[r2SCAN meta-GGA] Y15TaSi16 [No. 35]: cell volume (Z = 2) = 1356 Å³
[r2SCAN meta-GGA] rutile tungsten dioxide [No. 136]: cell volume (6 atoms) = 65.95 Å³
[r2SCAN+rVV10] Ba5Zr2Ti2NbN10 [No. 75]: cell volume = 675.2 Å³, number of formula units Z = 2
[r2SCAN+U] β-copper pyrophosphate: cell volume = 241.3 Å³, number of formula units Z = 2
[r2SCANh] kesterite Ag2ZnSiSe4: cell volume (Z = 2) = 385.4 Å³
[r2SCAN meta-GGA] Fe12GaSi3 [No. 166]: cell volume (hexagonal axes, 48 atoms) = 546.2 Å³
[SCAN] HfTe [I41md]: cell volume = 183.1 Å³, number of atoms in the cell = 8
[r2SCAN meta-GGA] NaCu2O2 [No. 62]: cell volume = 236.4 Å³, number of atoms in the cell = 20, volume per atom = 11.82 Å³